Sr3CaSn12 (space group P4/mmm) was studied in r2SCAN meta-GGA, where its G-modulus equals 26.8 GPa, its Young's modulus (Y) equals 67.4 GPa, its Poisson's ratio (μ) equals 0.26, its density equals 6.41 g/cm3, its hydrostatic bulk modulus equals 46.3 GPa and its A_U equals 0.10.

Within r2SCAN meta-GGA, delta-Er2S3 (space group P21/m) is found to have a G-modulus of 36.3 GPa, a Young's modulus (Y) of 93.7 GPa, a Poisson's ratio (μ) of 0.29, a density of 6.20 g/cm3, a hydrostatic bulk modulus of 75.0 GPa and an A_U of 0.23. As measured, it has a density of 6.07 g/cm³ (monoclinic, 298 K).

Within r2SCAN+rVV10, FeOCl-type ZrNI is found to have a G-modulus of 28.2 GPa, a Young's modulus (Y) of 69.1 GPa, a Poisson's ratio (μ) of 0.22, a density of 5.30 g/cm3, a hydrostatic bulk modulus of 30.1 GPa and an A_U of 5.2. In experiments on it, the density is 5.31 g/cm³ (FeOCl type, X-ray density, X-ray powder diffraction).

NiTeSe (space group Pmn2₁) was studied in r2SCAN+D4, where its G-modulus equals 41 GPa and its Young's modulus (Y) equals 103 GPa.

Ag₄PbHgZn₄(AsO₄)₆ (space group C2) was studied in r2SCAN meta-GGA, where its G-modulus equals 31 GPa and its Young's modulus (Y) equals 86 GPa.

Within r2SCAN meta-GGA, La₃Pt₄In₄ (space group Immm) is found to have a G-modulus of 21.4 GPa, a Young's modulus (Y) of 59.8 GPa, a Poisson's ratio (μ) of 0.40, a density of 10.7 g/cm3, a hydrostatic bulk modulus of 97.4 GPa and an A_U of 3.4.

Within r2SCAN meta-GGA, Y2CoIr4Si3 (space group P-4m2) is found to have a G-modulus of 71.5 GPa, a Young's modulus (Y) of 191 GPa, a Poisson's ratio (μ) of 0.33, a density of 10.9 g/cm3, a hydrostatic bulk modulus of 191 GPa and an A_U of 0.09.

Within r2SCAN meta-GGA, Eu₃Ni₄Ga₄ (space group I4̄3m) is found to have a G-modulus of 37.8 GPa, a Young's modulus (Y) of 98.8 GPa, a Poisson's ratio (μ) of 0.31, a density of 7.91 g/cm3, a hydrostatic bulk modulus of 85.5 GPa and an A_U of 0.01.

Be₂TeS (space group I4̄2d) was studied in r2SCAN meta-GGA, where its G-modulus equals 54 GPa and its Young's modulus (Y) equals 131 GPa.

C16H10AuN6NaS6 (space group P21/c) was studied in r2SCAN+rVV10, where its G-modulus equals 4.9 GPa, its Young's modulus (Y) equals 13.3 GPa, its Poisson's ratio (μ) equals 0.34, its density equals 2.20 g/cm3, its hydrostatic bulk modulus equals 12.4 GPa and its A_U equals 3.2.

La2PdCu4Ga3 (space group P-4m2) was studied in r2SCAN meta-GGA, where its G-modulus equals 19.3 GPa, its Young's modulus (Y) equals 54.4 GPa, its Poisson's ratio (μ) equals 0.41, its density equals 7.68 g/cm3 and its hydrostatic bulk modulus equals 96.2 GPa.

Cs2NaInF6 (space group Fm-3m) was studied in r2SCAN meta-GGA, where its G-modulus equals 21.9 GPa, its Young's modulus (Y) equals 55.8 GPa, its Poisson's ratio (μ) equals 0.27, its density equals 4.90 g/cm3, its hydrostatic bulk modulus equals 40.6 GPa and its A_U equals 0.05. Experimentally, Cs2NaInF6 (Fm-3m) has a density of 4.87 g/cm³ (K2NaCrF6 type, X-ray density).

InSnBi (space group R3m) was studied in r2SCAN+rVV10, where its G-modulus equals 14.6 GPa, its Young's modulus (Y) equals 38.2 GPa, its Poisson's ratio (μ) equals 0.31, its density equals 7.95 g/cm3, its hydrostatic bulk modulus equals 33.0 GPa and its A_U equals 0.62.

Within r2SCAN+rVV10, Sr3Ga2O6 (space group P21) is found to have a G-modulus of 32 GPa and a Young's modulus (Y) of 83 GPa.

Within r2SCAN meta-GGA, Bi2MgPtO6 (space group P21/c) is found to have a G-modulus of 62.5 GPa, a Young's modulus (Y) of 156 GPa, a Poisson's ratio (μ) of 0.25, a density of 9.68 g/cm3, a hydrostatic bulk modulus of 103 GPa and an A_U of 0.20.

Ti₃Ir₂Ga₃ (space group P6̄2m) was studied in r2SCAN meta-GGA, where its G-modulus equals 76.4 GPa, its Young's modulus (Y) equals 198 GPa, its Poisson's ratio (μ) equals 0.30, its density equals 9.73 g/cm3, its hydrostatic bulk modulus equals 163 GPa and its A_U equals 0.42.

half-Heusler HfCoAs was studied in r2SCAN meta-GGA, where its G-modulus equals 93 GPa and its Young's modulus (Y) equals 236 GPa.

Within r2SCAN+U, NiScTeO6 (space group P42nm) is found to have a G-modulus of 64.6 GPa, a Young's modulus (Y) of 172 GPa, a Poisson's ratio (μ) of 0.33, a density of 5.46 g/cm3, a hydrostatic bulk modulus of 165 GPa and an A_U of 1.1.

YGa₂Ge (space group P4/mmm) was studied in r2SCAN meta-GGA, where its G-modulus equals 33.1 GPa, its Young's modulus (Y) equals 86.8 GPa, its Poisson's ratio (μ) equals 0.31, its density equals 6.43 g/cm3, its hydrostatic bulk modulus equals 75.8 GPa and its A_U equals 0.08.

Within r2SCAN meta-GGA, K₂LuIrO₆ (space group Fm3̄m) is found to have a G-modulus of 80.9 GPa, a Young's modulus (Y) of 203 GPa, a Poisson's ratio (μ) of 0.25, a density of 6.66 g/cm3, a hydrostatic bulk modulus of 137 GPa and an A_U of 0.59.

Dy₂PdCu (space group P2₁/m) was studied in r2SCAN meta-GGA, where its G-modulus equals 27 GPa and its Young's modulus (Y) equals 72 GPa.

Ca16RuSi7O32 (space group P1) was studied in r2SCAN meta-GGA, where its G-modulus equals 52 GPa and its Young's modulus (Y) equals 135 GPa.

Be₄TeS₃ (space group Pmn2₁) was studied in r2SCAN meta-GGA, where its G-modulus equals 60 GPa and its Young's modulus (Y) equals 145 GPa.

NaAgZn₄Sc₂O₈ (space group R3̄m) was studied in DFT (PBEsol), where its G-modulus equals 46 GPa and its Young's modulus (Y) equals 123 GPa.